DFT results

| formula | method | remark | hole barrier [eV] |
|---|---|---|---|
| GaNi/a-HfO2 gate stack | r2SCAN with HSE06 band edges | a learned potential made the glass; doubtful | 3.786 |